First-principles data

r2SCAN run on fergusonite GdTaO₄ (space group C2/c), Hf on the Gd site (Hf_{Gd}), sublattice concentration 1/4 finished: net spin moment of the cell = 20 μB, largest spin moment on one atom = 6.916 μB
r2SCAN run on Pt12CuSn3 (space group P4/mmm) finished: states at Fermi level with spin-orbit coupling = 0.55 per eV per atom
r2SCAN run on MgSe₂O₅ (space group Pbcn), for T = 600 K finished: lattice thermal conductivity within one 100 nm grain (a) = 1.8 W/(m K), lattice thermal conductivity within one 100 nm grain (b) = 1.3 W/(m K), lattice thermal conductivity within one 100 nm grain (c) = 1.5 W/(m K)
r2SCAN+U run on Mg₃₀CoMnO₃₂ (space group P4/mmm) finished: field gradient Vzz (Co) = 10.6 ×10²¹ V/m², field gradient's asymmetry (Co) = 0.42, quadrupole coupling size (Co) = 107 MHz, highest NQR line (Co) = 22.6 MHz, field gradient Vzz (Mn) = 0.066 ×10²¹ V/m², field gradient's asymmetry (Mn) = 0.31
PBEsol+DMFT run on FeCo2Pt (space group I-4m2), (100) surface, 3.6 Å film finished: largest lasting moment of a d shell in the paramagnet = 2.897 μB, largest instantaneous moment of a d shell = 2.996 μB
r2SCAN run on CH₃SiNO (space group Pnma) finished: computed smallest direct gap = 6.306 eV
WC run on AgGaGeSe₄ (space group I4̄) finished: lowest optical phonon at the zone centre (negative if imaginary) = 51.49 cm⁻¹
r2SCAN+rVV10 run on Cs3AcSc2Te6 (space group C2/m) finished: field gradient Vzz (Sc) = 0.168 ×10²¹ V/m², field gradient's asymmetry (Sc) = 0.44, quadrupole coupling size (Sc) = 0.893 MHz, highest NQR line (Sc) = 0.188 MHz, field gradient Vzz (Ac) = 9.02 ×10²¹ V/m², field gradient's asymmetry (Ac) = 0.19
r2SCAN run on Li₃Mn₂US₆ (space group C2/m) finished: computed least direct gap = 1.17 eV, computed band gap with spin-orbit coupling = 0.99 eV
r2SCAN+rVV10 run on Sr₂CaYTe₄ (space group P2/m) finished: energy of formation = -1.9 eV per atom
r2SCAN+rVV10 run on amorphous Zr69Y31 oxide (remark: a learned potential made the glass) finished: density = 5.394 g/cm³, Young's modulus = 121.183 GPa, mean coordination of the cations = 6.454, mean bond length = 2.187 Å, formation energy = -3.719 eV/atom
r2SCAN run on HfFe₃P₂ (space group C2/m) finished: magnetisation = 0.059 T, spin polarisation at Fermi level = -37 %
r2SCAN+rVV10 with HSE06 band edges run on RhSF (space group P3m1), Cl on the S site (Cl_{S}) finished: unpaired electrons (charge +1) = 0.00, unpaired electrons (charge 0) = 1, unpaired electrons (charge -1) = 2
r2SCAN+rVV10 run on KMg₄Bi₃ (space group P4/mmm) finished: nearest neighbours (Mg–Bi) = 2.89 Å, nearest neighbours (K–Bi) = 3.93 Å
r2SCAN run on La3InGe (space group Fmmm), (110) surface, 5.8 Å film finished: mean distance to the nearest neighbour = 2.964 Å, distance between the film's outermost nuclei = 5.319 Å, shortest distance between two atoms = 2.878 Å
r2SCAN run on ZnAl₂HfN₄ (space group Pm) finished: mean distance from the Hf site to its 4 nearest neighbours = 2.031 Å
r2SCAN run on MgWRh2 (space group P4/mmm) finished: absorption of a small sphere in water (400 to 700 nm) = 13 μm²/μm³, absorption of a small sphere in water (700 to 1350 nm) = 4.3 μm²/μm³
PBEsol run on PtZn₃ (space group P6₃/mmc) (remark: without LO-TO splitting) finished: top optical phonon = 212 cm⁻¹
r2SCAN run on Y₃Mg₃PtCuGa (space group P6̄) finished: absorption of a small sphere in water (400 to 700 nm) = 22 μm²/μm³, absorption of a small sphere in water (700 to 1350 nm) = 5.5 μm²/μm³
r2SCAN run on CaCoGa3 (space group Pnma) finished: energy of formation = -0.4 eV per atom
r2SCAN+SOC run on C₂₈H₁₆Cu₂FeN₁₂ (space group P1̄) finished: valence spin splitting = 0.00 meV, valence spin splitting coefficient α = 0.00 eV Å, conduction spin splitting = 0.00 meV, conduction spin splitting coefficient α = 0.00 eV Å
r2SCAN+rVV10 with HSE06 band edges run on Gd₃BiO₃(201̄)/BaTe₂(101) heterojunction (remark: 4f levels left out) finished: valence offset (film less substrate) = 0.574 eV, conduction offset (film less substrate) = 0.116 eV
r2SCAN run on Mn₇NiN₂ (space group P4/mmm) finished: density of states within about 0.2 eV of the Fermi level = 0.597 states/eV per atom, spin polarisation near the Fermi level = 14.74 %, largest spin moment on one atom = 3.071 μB
rVV10 run on TiNi2Zn (space group P4/mmm) finished: density of states within about 0.2 eV of the Fermi level = 0.863 states/eV per atom, mean Fermi velocity = 2.943 10⁵ m/s, shear modulus (Hill average) = 46.27 GPa, Young's modulus (Hill average) = 125.4 GPa, elastic constant C11 = 175.2 GPa, elastic constant C12 = 141.2 GPa